Calculations on YScAu2Ge2 (space group P3m1, trigonal) with HSE12s+SOC yield a density of states within about 0.2 eV of the Fermi level of 0.210 states/eV per atom.

With r²SCAN, we obtain for PaSc3Tc3 (space group R3m, rhombohedral) a states at the Fermi level per eV per atom of its element (Pa 6d) of 0.54, a states at the Fermi level per eV per atom of its element (Pa 5f) of 0.62, a states at the Fermi level per eV per atom of its element (Sc 3d) of 0.56 and a states at the Fermi level per eV per atom of its element (Tc 4d) of 0.71.

With HSE06+D3(BJ), we obtain for WV2S2Se4 (space group P3m1) (+4.5% shear strain between [11-20] and [1-100]) a calculated band gap of 0.68 eV.

With r²SCAN+rVV10, we obtain for K3Pr2HoTe6 (space group C2/m, monoclinic) an electron density of states mass of 1.3 m_e, an effective density of conduction states at 300 K of 3.9e+19 per cm³, a distance to the next conduction band of 0.20 eV, a hole mass of 0.55 m_e, a hole density of states mass of 0.99 m_e and an effective density of valence states at 300 K of 2.5e+19 per cm³.

With r²SCAN, we obtain for Cu3RuO6 (space group R-3) a shear modulus of 71 GPa and a Young's modulus of 186 GPa.

Calculations on YSH (space group P63/mmc) (+1% biaxial strain in the (11-20) plane) with SCAN+rVV10 yield a volume of 15.2 Å³ per atom.

Calculations on La5YS6 (space group C2/m, monoclinic) with r²SCAN (remark: metallic, and in good metals electrons carry most of the heat) yield a bulk over shear modulus of 2.04, a longitudinal sound speed of 5.11 km/s, a transverse sound speed of 2.78 km/s, a mean sound speed of 3.10 km/s, a Debye temperature of 317 K and a minimum lattice thermal conductivity of 0.70 W/(m K).

With MVS, we obtain for Sr4MgO5 (space group I4/m, tetragonal) (remark: doubtful) a mean electron mass of 0.58 electron masses.

Calculations on MgHg5Se6 (space group R32, rhombohedral) with GGA-PBEsol yield an energy of formation of -0.30 eV per atom.

Calculations on VRh5Ir6 (space group Immm, orthorhombic) with r²SCAN yield a resistivity times mean free path along worst axis of 9.71 ×10⁻¹⁶ Ω m².

Experiment gives undoped SiC (8H, P63mc) a band gap of 2.86 eV (indirect, exciton gap). Calculations on Se incorporated on the C sublattice (site 4 of 4) in 8H-SiC (3.12% Se) with r²SCAN+rVV10 yield a calculated widest gap near the Fermi level of 0.218 eV and a calculated gap between filled and empty levels of 0.218 eV.

Calculations on Ce3FeInS7 (space group P63) with r²SCAN yield a distance to the next valence band of its spin of 0.00 eV and a distance to the valence top of the other spin of 0.05 eV.